Computed values

[r2SCAN] tetragonal TaV2Mo3 (P4/mmm, No. 123): ΔE_hull = 36 meV per atom, cohesive energy per atom = 5.82 eV per atom, total DOS at the Fermi energy = 0.66 per eV per atom, bare Sommerfeld coefficient = 9.30 mJ/(mol K²), density ρ = 10.45 g/cm3, E_form (SOC) = -0.128 eV per atom
[r2SCAN] cubic MgPdAgGe (F-43m, No. 216): ΔE_hull = 117 meV per atom, cohesive energy per atom = 3.41 eV per atom, total DOS at the Fermi energy = 0.26 per eV per atom, bare Sommerfeld coefficient = 2.44 mJ/(mol K²), density ρ = 7.95 g/cm3
[r2SCAN+rVV10] monoclinic In7Sn2Bi3 (P2/m, No. 10): ΔE_hull = 101 meV per atom, cohesive energy per atom = 2.68 eV per atom, total DOS at the Fermi energy = 0.44 per eV per atom, bare Sommerfeld coefficient = 12.6 mJ/(mol K²), density ρ = 8.26 g/cm3, E_form (SOC) = 0.077 eV per atom
[r2SCAN] HfCo5 (P6/mmm): ΔE_hull = 90 meV per atom, cohesive energy per atom = 5.08 eV per atom, total DOS at the Fermi energy = 1.05 per eV per atom, bare Sommerfeld coefficient = 14.82 mJ/(mol K²), density ρ = 10.27 g/cm3, E_form (SOC) = -0.082 eV per atom
[r2SCAN] orthorhombic bismuth oxysulfide (Bi2O2S) (Pnnm, No. 58): isochoric heat capacity CV at T = 50 K = 40.5 J/(mol K), isochoric heat capacity CV at T = 100 K = 69.0 J/(mol K), isochoric heat capacity CV at T = 200 K = 98.5 J/(mol K), isochoric heat capacity CV at T = 298 K = 111.0 J/(mol K), isochoric heat capacity CV at T = 600 K = 121.0 J/(mol K), isochoric heat capacity CV at T = 1000 K = 123.5 J/(mol K)
[PBEsol+DMFT] BaMnGa2Ge (P4/mmm), -1.2% biaxial strain in the (100) plane: Sommerfeld coefficient γ = 6.530 mJ/(mol K²)
[PBEsol+DMFT] rhombohedral Zr3Mo2 (R-3m, No. 166): Sommerfeld coefficient γ = 13.145 mJ/(mol K²)
[r2SCAN] pašavaite (Pd3Pb2Te2): ΔE_hull = 3 meV per atom, cohesive energy per atom = 3.62 eV per atom, total DOS at the Fermi energy = 0.23 per eV per atom, bare Sommerfeld coefficient = 3.71 mJ/(mol K²), density ρ = 9.58 g/cm3, E_form (SOC) = -0.361 eV per atom; vs experimental value: density 9.9 g/cm³ (pašavaite, orthorhombic)
[r2SCAN] monoclinic La2Pt6BSb (Cm, No. 8): ΔE_hull = 70 meV per atom, cohesive energy per atom = 5.98 eV per atom, total DOS at the Fermi energy = 0.40 per eV per atom, bare Sommerfeld coefficient = 9.5 mJ/(mol K²), density ρ = 13.29 g/cm3, E_form (SOC) = -0.866 eV per atom
[r2SCAN+rVV10] monoclinic YPuBr5 (P2_1/m, No. 11): ΔE_hull = 0.0 meV per atom, cohesive energy per atom = 4.21 eV per atom, total DOS at the Fermi energy = 0.13 per eV per atom, bare Sommerfeld coefficient = 2.10 mJ/(mol K²), density ρ = 5.82 g/cm3, E_form (SOC) = -1.970 eV per atom
[r2SCAN] B2SO6 (Ibam): vibrational entropy at 50 K = 4.5 J/(mol K), vibrational entropy at 100 K = 18.9 J/(mol K), vibrational entropy at 200 K = 58.5 J/(mol K), vibrational entropy at 298 K = 98.1 J/(mol K), vibrational entropy at 600 K = 204.3 J/(mol K), vibrational entropy at 1000 K = 303.3 J/(mol K)
[r2SCAN+rVV10] amorphous Al60Si40 oxynitride with 50% N (remark: a learned potential made the glass): vibrational entropy at 300 K = 1.42 k_B per atom, E_ZPE = 99.9 meV per atom
[PBEsol] anticotunnite magnesium germanide (Mg2Ge): lowest zone-center optical phonon frequency (negative if imaginary) = 60.67 cm-1, average linear thermal expansion coefficient at 300 K = 20.18 ×10⁻⁶ K⁻¹, Grüneisen coefficient at a temperature of 300 K = 1.693, isobaric heat capacity at 300 K = 72.69 J/(mol K), third-law entropy at 298.15 K = 97.74 J/(mol K); vs experimental value: Mg2Ge (Fm-3m): linear thermal expansion coefficient 15 10⁻⁶/K (300 K), Grüneisen parameter 1.38 (high-temperature value, thermal expansion), heat capacity 16.62 cal/(mol K) (298 K), standard entropy 20.67 cal/(mol K) (298 K)
[a learned potential, harmonic, at constant volume, on a structure that the potential relaxed and DFT didn't] pseudobrookite Sc2TiO5: lattice specific heat Cv at 298 K (harmonic phonons, ML potential) = 146.4 J/(mol K)
[r2SCAN] orthorhombic MgCoIn2 (Cmcm, No. 63): ΔE_hull = 85 meV per atom, cohesive energy per atom = 2.80 eV per atom, total DOS at the Fermi energy = 0.29 per eV per atom, bare Sommerfeld coefficient = 2.76 mJ/(mol K²), density ρ = 6.80 g/cm3
[a learned potential, harmonic, on a structure that the potential relaxed and DFT didn't] trigonal CsInZr6F26 (P3m1, No. 156): first phononic band gap edge ratio from a machine-learned interatomic potential (upper/lower, 1 when there is no gap) = 1.03, vibrational zero-point energy calculated with a machine learning force field = 54.5 meV per atom, S_vib (298 K, MLIP) = 799 J/(mol K)
[r2SCAN] tetragonal Pd12Sn3As (P4/mmm, No. 123): ΔE_hull = 48 meV per atom, cohesive energy per atom = 4.29 eV per atom, total DOS at the Fermi energy = 0.22 per eV per atom, bare Sommerfeld coefficient = 8.3 mJ/(mol K²), density ρ = 11.22 g/cm3, E_form (SOC) = -0.415 eV per atom
[r2SCAN] rhombohedral Y2Cu12Al5 (R-3m, No. 166): ΔE_hull = 49 meV per atom, cohesive energy per atom = 4.12 eV per atom, total DOS at the Fermi energy = 0.44 per eV per atom, bare Sommerfeld coefficient = 19.9 mJ/(mol K²), density ρ = 6.60 g/cm3
[PBEsol+DMFT] hexagonal ScPdP (P-62m, No. 189), (10-10) face, 5.7 Å film: Sommerfeld coefficient γ = 3.429 mJ/(mol K²)
[r2SCAN+U+rVV10] hexagonal Rb3Mo2Br9 (P6_3/mmc, No. 194): isochoric heat capacity CV at T = 50 K = 197 J/(mol K), isochoric heat capacity CV at T = 100 K = 283 J/(mol K), isochoric heat capacity CV at T = 200 K = 328 J/(mol K), isochoric heat capacity CV at T = 298 K = 339 J/(mol K), isochoric heat capacity CV at T = 600 K = 347 J/(mol K), isochoric heat capacity CV at T = 1000 K = 349 J/(mol K)
[r2SCAN+rVV10] amorphous tin indium tungsten oxide (In/(Sn+In+W) = 0.2, W/(Sn+In+W) = 0.2) (remark: a learned potential made the glass): vibrational entropy at 300 K = 2.42 k_B per atom, E_ZPE = 69.5 meV per atom
[r2SCAN+U] monoclinic Mg3FeO4 (P2_1/m, No. 11): vibrational entropy at 50 K = 2.4 J/(mol K), vibrational entropy at 100 K = 16.8 J/(mol K), vibrational entropy at 200 K = 70.4 J/(mol K), vibrational entropy at 298 K = 124.8 J/(mol K), vibrational entropy at 600 K = 244.8 J/(mol K), vibrational entropy at 1000 K = 342.4 J/(mol K)
[r2SCAN] hexagonal GdZnGa (P6_3/mmc, No. 194): ΔE_hull = 19 meV per atom, cohesive energy per atom = 3.39 eV per atom, total DOS at the Fermi energy = 0.52 per eV per atom, bare Sommerfeld coefficient = 3.63 mJ/(mol K²), density ρ = 7.92 g/cm3
[r2SCAN] tetragonal ScTi4Zn5 (P4/mmm, No. 123): ΔE_hull = 34 meV per atom, cohesive energy per atom = 3.27 eV per atom, total DOS at the Fermi energy = 0.36 per eV per atom, bare Sommerfeld coefficient = 8.6 mJ/(mol K²), density ρ = 5.86 g/cm3
[r2SCAN+U] tetragonal BaNdMn2O5 (P4/mmm, No. 123): ΔE_hull = 0.0 meV per atom, total DOS at the Fermi energy = 0.08 per eV per atom, bare Sommerfeld coefficient = 1.80 mJ/(mol K²), density ρ = 6.41 g/cm3, total magnetic moment without the 4f contribution = 0.00 μB per formula unit
[PBEsol+DMFT] orthorhombic HfTiPt3 (Cmcm, No. 63): Sommerfeld coefficient γ = 6.870 mJ/(mol K²)
[r2SCAN] tetragonal Hf4RhGa (I422, No. 97): ΔE_hull = 39 meV per atom, cohesive energy per atom = 6.14 eV per atom, total DOS at the Fermi energy = 0.56 per eV per atom, bare Sommerfeld coefficient = 7.92 mJ/(mol K²), density ρ = 12.75 g/cm3, E_form (SOC) = -0.517 eV per atom
[r2SCAN] Ba2Ru3O8 (C2/m): vibrational entropy at 50 K = 26 J/(mol K), vibrational entropy at 100 K = 81 J/(mol K), vibrational entropy at 200 K = 188 J/(mol K), vibrational entropy at 298 K = 281 J/(mol K), vibrational entropy at 600 K = 480 J/(mol K), vibrational entropy at 1000 K = 638 J/(mol K)
[r2SCAN] ZrNi15Ge4 (P4/mmm): ΔE_hull = 18 meV per atom, cohesive energy per atom = 4.82 eV per atom, total DOS at the Fermi energy = 0.49 per eV per atom, bare Sommerfeld coefficient = 23.0 mJ/(mol K²), density ρ = 9.21 g/cm3
[r2SCAN] tetragonal TiCu2 (I4/mmm, No. 139): ΔE_hull = 11 meV per atom, cohesive energy per atom = 4.28 eV per atom, total DOS at the Fermi energy = 0.30 per eV per atom, bare Sommerfeld coefficient = 2.16 mJ/(mol K²), density ρ = 7.34 g/cm3
[r2SCAN] hexagonal Ca3MgAl3Ge2 (P-62m, No. 189): ΔE_hull = 90 meV per atom, cohesive energy per atom = 3.38 eV per atom, total DOS at the Fermi energy = 0.28 per eV per atom, bare Sommerfeld coefficient = 6.03 mJ/(mol K²), density ρ = 3.10 g/cm3
[PBEsol+DMFT] 1T-molybdenum ditelluride (MoTe2): Sommerfeld coefficient γ = 2.859 mJ/(mol K²)